DFT results

compound & space group & theory & energy of the lowest direct exciton by G0W0 and the Bethe-Salpeter equation [eV] & computed binding energy of the exciton that the optical gap counts [eV] \\
\hline
LaAuO$_{2}$ & R-3m & G0W0 with the Bethe-Salpeter equation (from r2SCAN) & 3.82 & 0.34 \\